the Pd2IrMg3Y3 (11-20) surface (space group P-62m) (terminated by a half layer of Mg over 2 Mg and, on the other side, terminated by a half layer of Mg over 2 Y) was studied in r2SCAN, where its mean E_surf equals 1.14 J/m² and its mean surface stress (fxx + fyy)/2 (tension positive) equals 1.5 N/m.

the La4Sr3O9 (201) surface (space group Cc) (terminated by La over 2 O and LaO and, on the other side, terminated by SrO over Sr) was studied in r2SCAN, where its mean E_surf equals 0.94 J/m², its depth of empty surface states below the conduction band minimum equals 2.00 eV and its mean surface stress (fxx + fyy)/2 (tension positive) equals 0.9 N/m.